Simulation summary

BeZn4S3Se2 (I-4m2) | PET-MAD-S 1.6 (machine-learned potential) | unit-cell volume: 393.8 Å³ | number of formula units Z: 2 | volume per atom: 19.69 Å³
PNO (Cc) | vdW-DF-C09 | cell volume (12 atoms): 141.5 Å³ | volume per atom: 11.79 Å³
GeSi5C2 (P3m1) | HSE06 hybrid DFT | volume of the conventional unit cell: 119.7 Å³ | number of formula units Z: 1 | volume per atom: 14.97 Å³
Gd5Y3O12 (I212121) | r2SCAN meta-GGA | unit cell volume (Z = 4): 1235 Å³
W7Ag (C2/m) | EAM (force field) | cell volume V (Z = 2): 260.7 Å³ | volume per atom: 16.29 Å³
B2 RuAl (Pm-3m) | r2SCAN-L | unit cell volume: 26.79 Å³ | number of atoms in the cell: 2
In3P2Sb (I-4m2) | GGA-PBE | cell volume V (12 atoms): 353.9 Å³
Sc3Rh (Pnma) | r2SCAN meta-GGA | conventional cell volume (Z = 4): 341.3 Å³
C6H4ClNO2 (P1) | HSE06+D3(BJ) | cell volume (14 atoms): 157.0 Å³
Hf2Fe2Ir4CoNi3Ga4 (Fmm2) | MACE-MPA-0 (machine-learned potential) | unit-cell volume (64 atoms): 902.9 Å³ | volume per atom: 14.11 Å³
LiMgF3 (Pna21) | r2SCAN meta-GGA | cell volume (Z = 4): 194.8 Å³ | volume per atom: 9.740 Å³
CaPtIn2 (Cmcm) | r2SCAN meta-GGA | unit cell volume (Z = 4): 362.7 Å³ | volume per atom: 22.67 Å³
TaVGe (P-62m) | GGA-PBEsol | unit cell volume (9 atoms): 135.0 Å³
Cd4S2SeTe (P3m1) | Stillinger-Weber (force field) | volume of the conventional unit cell: 220.9 Å³ | number of formula units Z: 1
Y2LaSi6 (P6/mmm) | PET-OMat-S (machine-learned potential) | volume of the unit cell (Z = 1): 179.9 Å³
CsLiCrO4 (F-43m) | PET-MAD-S 1.6 (machine-learned potential) | conventional cell volume: 529.7 Å³ | number of atoms in the cell: 28
NaLu(CO3)2 (C2/c) | PBE0 | cell volume V (40 atoms): 480.4 Å³
Sn (P63/mmc) | SCAN | volume of the unit cell: 281.5 Å³ | number of atoms in the cell: 8
Ti5Cu4Al (P4/mmm) | GGA-PBEsol | unit cell volume (10 atoms): 141.6 Å³
RuNiPtIn (F-43m) | SOGGA | unit cell volume (Z = 4): 232.9 Å³
tetragonal Na3PS4 (P-421c) | revPBE+D3 | unit cell volume (16 atoms): 316.2 Å³
TaCu2Al (P4mm) | SevenNet-l3i5 (machine-learned potential) | volume of the conventional unit cell (Z = 1): 57.96 Å³
Cd2ZnSe3 (P3m1) | r2SCAN meta-GGA | unit cell volume: 160.4 Å³ | number of formula units Z: 1 | volume per atom: 26.74 Å³
Ni3In2Bi2 (C2/m) | r2SCAN meta-GGA | unit cell volume: 273.8 Å³ | number of atoms in the cell: 14
Tl2PdBr6 (Fm-3m) | r2SCAN+rVV10 | volume of the unit cell (36 atoms): 1049 Å³ | volume per atom: 29.13 Å³
Fe3Pt2Pd3Cu4 (P2/m) | PET-OMat-S (machine-learned potential) (remark: not the ground state) | cell volume V (12 atoms): 163.7 Å³
WPt2 (P6/mmm) | GGA-PBEsol | conventional cell volume (3 atoms): 45.45 Å³
MnTiF6 (R-3) | AM05 | unit-cell volume (hexagonal axes, Z = 3): 349.4 Å³
Ba2SnPbO6 (P4/mmm) | GGA-PBEsol | volume of the unit cell (Z = 1): 148.8 Å³ | volume per atom: 14.88 Å³
TlHIF7 (P-1) | r2SCAN meta-GGA | cell volume (Z = 2): 303.6 Å³ | volume per atom: 15.18 Å³
HfZrTi2O8 (Pmmm) | GGA-PBE | unit cell volume: 142.1 Å³ | number of formula units Z: 1
TiIn2Ge (P21/c) | r2SCAN meta-GGA | volume of the conventional unit cell (80 atoms): 1719 Å³